According to DFT (r2SCAN), orthorhombic GaNi3Sc3 [Cmcm] has an energy above the ground-state hull of 34 meV per atom, a cohesive energy of 4.66 eV atom⁻¹, a N(EF) of 0.64 per eV per atom, a γ_bare of 10.50 mJ/(mol K²) and a crystal density of 5.64 g/cm^3.

According to DFT (r2SCAN), YAu2Bi [Fm-3m] has an energy above the ground-state hull of 102 meV per atom, a cohesive energy of 3.90 eV atom⁻¹, a N(EF) of 0.30 per eV per atom, a γ_bare of 2.84 mJ/(mol K²), a crystal density of 12.54 g/cm^3 and a formation enthalpy with spin-orbit coupling of -0.566 eV atom⁻¹.

At the r2SCAN+rVV10 level, LiLaTe [P-6m2] shows an energy above the ground-state hull of 9 meV per atom, a cohesive energy of 4.00 eV atom⁻¹, a N(EF) of 0.09 per eV per atom, a γ_bare of 0.63 mJ/(mol K²), a crystal density of 5.95 g/cm^3 and a formation enthalpy with spin-orbit coupling of -1.215 eV atom⁻¹.

According to r2SCAN+rVV10, Na2UTi2Te6 [C2/m] has an energy above the ground-state hull of 30 meV per atom, a cohesive energy of 3.99 eV atom⁻¹, a N(EF) of 0.31 per eV per atom, a γ_bare of 8.0 mJ/(mol K²), a crystal density of 5.75 g/cm^3 and a formation enthalpy with spin-orbit coupling of -0.975 eV atom⁻¹.

At the DFT (r2SCAN) level, tetragonal Ir6FeMg [P4/mmm] shows an energy above the ground-state hull of 82 meV per atom, a cohesive energy of 6.26 eV atom⁻¹, a N(EF) of 0.83 per eV per atom, a γ_bare of 15.68 mJ/(mol K²), a crystal density of 18.13 g/cm^3 and a formation enthalpy with spin-orbit coupling of -0.122 eV atom⁻¹.

At the r2SCAN+rVV10 level, Ta4SiTe4 [Pbam] shows an energy above the ground-state hull of 0.0 meV per atom, a cohesive energy of 5.93 eV atom⁻¹, a N(EF) of 0.08 per eV per atom, a γ_bare of 1.71 mJ/(mol K²), a crystal density of 8.90 g/cm^3 and a formation enthalpy with spin-orbit coupling of -0.575 eV atom⁻¹.

At the DFT (r2SCAN) level, orthorhombic AlMg5Y6 [Cmmm] shows an energy above the ground-state hull of 2 meV per atom, a cohesive energy of 3.25 eV atom⁻¹, a N(EF) of 0.98 per eV per atom, a γ_bare of 27.6 mJ/(mol K²) and a crystal density of 3.51 g/cm^3.

According to r2SCAN+rVV10, rhombohedral ZrSrSb2 [R3m] has an energy above the ground-state hull of 58 meV per atom, a cohesive energy of 4.34 eV atom⁻¹, a N(EF) of 0.24 per eV per atom, a γ_bare of 2.28 mJ/(mol K²), a crystal density of 5.78 g/cm^3 and a formation enthalpy with spin-orbit coupling of -0.960 eV atom⁻¹.

According to DFT (r2SCAN), tetragonal In6Ni4La [I-42m] has an energy above the ground-state hull of 2 meV per atom, a cohesive energy of 3.71 eV atom⁻¹, a N(EF) of 0.32 per eV per atom, a γ_bare of 8.2 mJ/(mol K²) and a crystal density of 8.20 g/cm^3.

At the DFT (r2SCAN) level, cubic Mn4CrMo [F-43m] shows an energy above the ground-state hull of 227 meV per atom, a cohesive energy of 3.44 eV atom⁻¹, a N(EF) of 0.70 per eV per atom, a γ_bare of 9.90 mJ/(mol K²) and a crystal density of 7.38 g/cm^3.

According to DFT (r2SCAN), orthorhombic GaPd8Nb2 [Immm] has an energy above the ground-state hull of 85 meV per atom, a cohesive energy of 4.82 eV atom⁻¹, a N(EF) of 0.42 per eV per atom, a γ_bare of 10.9 mJ/(mol K²) and a crystal density of 10.7 g/cm^3.

According to DFT (r2SCAN), hexagonal Al4GaCa5Si5 [P-6m2] has an energy above the ground-state hull of 10 meV per atom, a cohesive energy of 3.86 eV atom⁻¹, a N(EF) of 0.38 per eV per atom, a γ_bare of 13.7 mJ/(mol K²) and a crystal density of 2.60 g/cm^3.

At the DFT (r2SCAN) level, cubic Co7Mn4As6 [Im-3m] shows an energy above the ground-state hull of 43 meV per atom, a cohesive energy of 3.96 eV atom⁻¹, a N(EF) of 0.25 per eV per atom, a γ_bare of 10.2 mJ/(mol K²) and a crystal density of 7.85 g/cm^3.

At the DFT (r2SCAN) level, orthorhombic Al3Ru2La [Cmcm] shows an energy above the ground-state hull of 88 meV per atom, a cohesive energy of 5.13 eV atom⁻¹, a N(EF) of 0.64 per eV per atom, a γ_bare of 9.06 mJ/(mol K²) and a crystal density of 6.29 g/cm^3.

At the DFT (r2SCAN) level, rhombohedral Sn4Cu3 [R-3m] shows an energy above the ground-state hull of 57 meV per atom, a cohesive energy of 3.47 eV atom⁻¹, a N(EF) of 0.33 per eV per atom, a γ_bare of 5.53 mJ/(mol K²), a crystal density of 7.87 g/cm^3 and a formation enthalpy with spin-orbit coupling of 0.060 eV atom⁻¹.

At the DFT (r2SCAN) level, tetragonal Ir2Rh5Cr [I4/mmm] shows an energy above the ground-state hull of 33 meV per atom, a cohesive energy of 5.69 eV atom⁻¹, a N(EF) of 0.95 per eV per atom, a γ_bare of 18.00 mJ/(mol K²), a crystal density of 14.33 g/cm^3 and a formation enthalpy with spin-orbit coupling of -0.083 eV atom⁻¹.

According to DFT (r2SCAN), Nb7Mo5 [Cmmm] has an energy above the ground-state hull of 39 meV per atom, a cohesive energy of 6.18 eV atom⁻¹, a N(EF) of 0.70 per eV per atom, a γ_bare of 19.8 mJ/(mol K²) and a crystal density of 9.26 g/cm^3.

At the DFT (r2SCAN) level, tetragonal Cu4Ca2GeAs3 [P-4m2] shows an energy above the ground-state hull of 25 meV per atom, a cohesive energy of 3.78 eV atom⁻¹, a N(EF) of 0.29 per eV per atom, a γ_bare of 6.8 mJ/(mol K²) and a crystal density of 6.02 g/cm^3.

At the DFT (r2SCAN) level, tetragonal ZnIr3Ru2 [P4/mmm] shows an energy above the ground-state hull of 24 meV per atom, a cohesive energy of 6.00 eV atom⁻¹, a N(EF) of 0.64 per eV per atom, a γ_bare of 9.06 mJ/(mol K²), a crystal density of 16.85 g/cm^3 and a formation enthalpy with spin-orbit coupling of -0.094 eV atom⁻¹.

At the DFT (r2SCAN) level, trigonal AlHf3CN [P-3m1] shows an energy above the ground-state hull of 65 meV per atom, a cohesive energy of 6.99 eV atom⁻¹, a N(EF) of 0.33 per eV per atom, a γ_bare of 4.74 mJ/(mol K²), a crystal density of 11.05 g/cm^3 and a formation enthalpy with spin-orbit coupling of -1.140 eV atom⁻¹.

According to DFT (r2SCAN), trigonal Tl2NaCs3F9 [P-3m1] has an energy above the ground-state hull of 56 meV per atom, a cohesive energy of 3.57 eV atom⁻¹, a N(EF) of 0.11 per eV per atom, a γ_bare of 3.9 mJ/(mol K²), a crystal density of 5.84 g/cm^3 and a formation enthalpy with spin-orbit coupling of -2.535 eV atom⁻¹.

According to DFT (r2SCAN), orthorhombic NiY2Te [Cmcm] has an energy above the ground-state hull of 76 meV per atom, a cohesive energy of 4.71 eV atom⁻¹, a N(EF) of 0.59 per eV per atom, a γ_bare of 5.60 mJ/(mol K²), a crystal density of 6.07 g/cm^3 and a formation enthalpy with spin-orbit coupling of -0.918 eV atom⁻¹.

According to r2SCAN+rVV10, cubic La3GeN [Pm-3m] has an energy above the ground-state hull of 35 meV per atom, a cohesive energy of 5.38 eV atom⁻¹, a N(EF) of 0.60 per eV per atom, a γ_bare of 7.05 mJ/(mol K²) and a crystal density of 6.67 g/cm^3.

According to DFT (r2SCAN), orthorhombic SnZn5Ir6 [Immm] has an energy above the ground-state hull of 29 meV per atom, a cohesive energy of 4.66 eV atom⁻¹, a N(EF) of 0.28 per eV per atom, a γ_bare of 8.0 mJ/(mol K²), a crystal density of 15.72 g/cm^3 and a formation enthalpy with spin-orbit coupling of -0.186 eV atom⁻¹.

According to DFT (r2SCAN), AlTa3N4 [Pm-3m] has an energy above the ground-state hull of 570 meV per atom, a cohesive energy of 6.68 eV atom⁻¹, a N(EF) of 0.44 per eV per atom, a γ_bare of 8.24 mJ/(mol K²), a crystal density of 12.57 g/cm^3 and a formation enthalpy with spin-orbit coupling of -0.851 eV atom⁻¹.

At the DFT (r2SCAN) level, LaMg3Zn3 [P63/m] shows an energy above the ground-state hull of 94 meV per atom, a cohesive energy of 2.08 eV atom⁻¹, a N(EF) of 0.56 per eV per atom, a γ_bare of 9.24 mJ/(mol K²) and a crystal density of 4.49 g/cm^3.

At the DFT (r2SCAN) level, orthorhombic Zn3Y2 [Fdd2] shows an energy above the ground-state hull of 71 meV per atom, a cohesive energy of 2.89 eV atom⁻¹, a N(EF) of 0.87 per eV per atom, a γ_bare of 10.20 mJ/(mol K²) and a crystal density of 5.89 g/cm^3.

According to DFT (r2SCAN), tetragonal Ga7MgAc2 [P-4m2] has an energy above the ground-state hull of 11 meV per atom, a cohesive energy of 3.40 eV atom⁻¹, a N(EF) of 0.28 per eV per atom, a γ_bare of 6.6 mJ/(mol K²), a crystal density of 7.30 g/cm^3 and a formation enthalpy with spin-orbit coupling of -0.533 eV atom⁻¹.

According to DFT (r2SCAN), orthorhombic Sn3Ba7O2 [Cmmm] has an energy above the ground-state hull of 88 meV per atom, a cohesive energy of 3.88 eV atom⁻¹, a N(EF) of 0.21 per eV per atom, a γ_bare of 5.9 mJ/(mol K²), a crystal density of 5.57 g/cm^3 and a formation enthalpy with spin-orbit coupling of -1.408 eV atom⁻¹.

According to DFT (r2SCAN), tetragonal Ga2AgSc2 [P4/mbm] has an energy above the ground-state hull of 0.0 meV per atom, a cohesive energy of 3.88 eV atom⁻¹, a N(EF) of 0.61 per eV per atom, a γ_bare of 7.15 mJ/(mol K²) and a crystal density of 5.94 g/cm^3.

At the DFT (r2SCAN) level, Hf3TiC4 [Cmmm] shows an energy above the ground-state hull of 39 meV per atom, a cohesive energy of 7.80 eV atom⁻¹, a N(EF) of 0.12 per eV per atom, a γ_bare of 2.16 mJ/(mol K²), a crystal density of 10.98 g/cm^3 and a formation enthalpy with spin-orbit coupling of -1.022 eV atom⁻¹.

At the DFT (r2SCAN) level, LaPdCuGe2 [P4/nmm] shows an energy above the ground-state hull of 21 meV per atom, a cohesive energy of 4.66 eV atom⁻¹, a N(EF) of 0.36 per eV per atom, a γ_bare of 4.20 mJ/(mol K²) and a crystal density of 7.98 g/cm^3.